* Ti2Rh (I4/mmm): DFT-PBEsol volume of the conventional unit cell (6 atoms) 89.39 Å³
* orthorhombic CdCoO2 (Pmc21, no. 26): PET-OMat-S (machine-learned potential) volume of the conventional unit cell (8 atoms) 115.9 Å³